## Fe1 Hf8 Zn2 [C2/m]
r2SCAN results
E_above_hull: 79 meV atom⁻¹
cohesive energy: 5.38 eV/atom
total density of states (TDOS) at E$_{F}$: 0.59 per eV per atom
bare Sommerfeld coefficient: 15.4 mJ/(mol K²)
D$_{calc}$: 12.45 g/cm3
heat of formation with spin-orbit effects included: -0.069 eV/atom

## Ga1 S2 Sc6 Se3 [C2/m]
r2SCAN results
E_above_hull: 51 meV atom⁻¹
cohesive energy: 5.10 eV/atom
total density of states (TDOS) at E$_{F}$: 0.49 per eV per atom
bare Sommerfeld coefficient: 13.7 mJ/(mol K²)
D$_{calc}$: 4.52 g/cm3

## La2 Li2 O1 Sb2 [I4/mmm]
r2SCAN results
E_above_hull: 65 meV atom⁻¹
cohesive energy: 4.41 eV/atom
total density of states (TDOS) at E$_{F}$: 0.011 per eV per atom
bare Sommerfeld coefficient: 0.21 mJ/(mol K²)
D$_{calc}$: 5.44 g/cm3
heat of formation with spin-orbit effects included: -1.704 eV/atom

## Y2Fe3Ge4 [Cmce]
r2SCAN results
E_above_hull: 117 meV atom⁻¹
cohesive energy: 4.59 eV/atom
total density of states (TDOS) at E$_{F}$: 0.47 per eV per atom
bare Sommerfeld coefficient: 9.99 mJ/(mol K²)
D$_{calc}$: 6.91 g/cm3

## Mn1 Pt5 [P4/mmm]
r2SCAN results
E_above_hull: 89 meV atom⁻¹
cohesive energy: 5.54 eV/atom
total density of states (TDOS) at E$_{F}$: 1.13 per eV per atom
bare Sommerfeld coefficient: 15.96 mJ/(mol K²)
D$_{calc}$: 18.94 g/cm3
heat of formation with spin-orbit effects included: -0.259 eV/atom

## C1 N3 Nb2 Ti2 [P4/mmm], (110)-oriented surface, 6.5 Å slab
PBEsol+DMFT results
Sommerfeld coefficient γ: 8.904 mJ/(mol K²)

## Sr7Ru4O19 [C2/m]
r2SCAN results
E_above_hull: 0.0 meV atom⁻¹
cohesive energy: 5.16 eV/atom
total density of states (TDOS) at E$_{F}$: 0.41 per eV per atom
bare Sommerfeld coefficient: 28.8 mJ/(mol K²)
D$_{calc}$: 5.70 g/cm3

## Au2 Nb1 [P6/mmm]
PBEsol+DMFT results
Sommerfeld coefficient γ: 2.385 mJ/(mol K²)

## CaCd2C3N6 [C2/m]
r2SCAN results
mean linear expansion coefficient α at 300 K: 9.462 ppm/K
average Grüneisen parameter at 300 K: 1.118
C$_{p}$ at 300 K: 208.2 J/(mol K)
S(298.15 K): 237.8 J/(mol K)

## Ag2 Al3 Ni1 [P3m1]
PBEsol+DMFT results
Sommerfeld coefficient γ: 5.922 mJ/(mol K²)

## Sr3Ca3Ga4 [Amm2]
r2SCAN results
E_above_hull: 69 meV atom⁻¹
cohesive energy: 2.67 eV/atom
total density of states (TDOS) at E$_{F}$: 0.79 per eV per atom
bare Sommerfeld coefficient: 18.7 mJ/(mol K²)
D$_{calc}$: 3.47 g/cm3

## ZnVN2 [R-3m]
PBEsol+DMFT results
Sommerfeld coefficient γ: 8.924 mJ/(mol K²)

## alpha-mercuric iodide (HgI2)
r²SCAN+rVV10 results
entropy of lattice vibrations at 50 K: 54.6 J/(mol K)
entropy of lattice vibrations at 100 K: 96.6 J/(mol K)
entropy of lattice vibrations at 200 K: 145.2 J/(mol K)
entropy of lattice vibrations at 298 K: 174.6 J/(mol K)
entropy of lattice vibrations at 600 K: 226.5 J/(mol K)
entropy of lattice vibrations at 1000 K: 264.6 J/(mol K)
lab value: standard entropy 180 J/(mol K) (α (red, tetragonal), 298.15 K)

## Sc3Au4Zn2 [Amm2]
r²SCAN, quasi-harmonic to first order, at constant pressure, with the electrons' part, if any results
heat capacity at constant pressure at 300 K (r2SCAN): 226.8 J/(mol K)

## Ti3NbC4 [Cmmm]
r2SCAN results
C$_{V}$,m at 50 K: 7.2 J/(mol K)
C$_{V}$,m at 100 K: 37.6 J/(mol K)
C$_{V}$,m at 200 K: 100.0 J/(mol K)
C$_{V}$,m at 298 K: 139.2 J/(mol K)
C$_{V}$,m at 600 K: 180.8 J/(mol K)
C$_{V}$,m at 1000 K: 192.0 J/(mol K)

## Ti2InAlC [P4/mmm], on the lattice of Sc2InAlC
PBEsol+DMFT results
Sommerfeld coefficient γ: 15.470 mJ/(mol K²)

## ordered Hf$_{1.5}$Ti$_{0.5}$N [Amm2], biaxially strained by +0.5% in the (001) plane
PBEsol+DMFT results
Sommerfeld coefficient γ: 3.678 mJ/(mol K²)

## F2 O6 S2 Sn1 [P2$_{1}$/c]
r²SCAN+rVV10 results
C$_{V}$,m at 50 K: 62 J/(mol K)
C$_{V}$,m at 100 K: 103 J/(mol K)
C$_{V}$,m at 200 K: 152 J/(mol K)
C$_{V}$,m at 298 K: 185 J/(mol K)
C$_{V}$,m at 600 K: 236 J/(mol K)
C$_{V}$,m at 1000 K: 258 J/(mol K)

## As2 Mo1 Ni4 [P4$_{2}$/mnm]
PBEsol+DMFT at 600 K with a fixed double counting results
DMFT magnetic-ion character of the band-edge states (lesser of the two edge values, 0 if there is no gap or a broad band defines it): 0.00 %
electronic heat capacity coefficient by DMFT: 12.32 mJ/(mol K²)

## Ga-substituted PtAl (4 of 12 Al sites)
r2SCAN results
volumetric change from elements to compound: -9.44 %
formation enthalpy: -0.966 eV/atom
ΔE vs. competing phases: -0.00022 eV/atom

## S2 Se2 Te2 Ti1 W2 [P3m1]
PBEsol+DMFT results
Sommerfeld coefficient γ: 11.097 mJ/(mol K²)

## Cu1 Pd2 Sr2 [C2/c]
r2SCAN results
E_above_hull: 9 meV atom⁻¹
cohesive energy: 3.61 eV/atom
total density of states (TDOS) at E$_{F}$: 0.31 per eV per atom
bare Sommerfeld coefficient: 3.70 mJ/(mol K²)
D$_{calc}$: 6.48 g/cm3

## Al2 Mn2 V3 [R-3m]
PBEsol+DMFT results
Sommerfeld coefficient γ: 27.503 mJ/(mol K²)

## Ba2 Ge1 O6 Zr1 [Fm-3m]
PET-OMAD-S (machine-learned potential) results
wavenumber of the lowest-lying optical phonon at the Brillouin zone centre (negative if imaginary): 122.3 cm^-1
mean linear expansion coefficient α at 300 K: 9.339 ppm/K
average Grüneisen parameter at 300 K: 1.753
C$_{p}$ at 300 K: 207.6 J/(mol K)
S(298.15 K): 219.4 J/(mol K)